Simulation summary

[r2SCAN shifted to the HSE06 gap] Na1 O2 Y1 [C2/c, monoclinic]: onset of direct absorption at 1 per μm = 5.98 eV, calculated onset above band gap = 0.02 eV, onset of direct absorption at 10 per μm = 6.33 eV, direct absorption at 589 nm = 0.00 per μm, efficiency of an ideal solar cell 0.5 μm thick by direct absorption = 0.0 %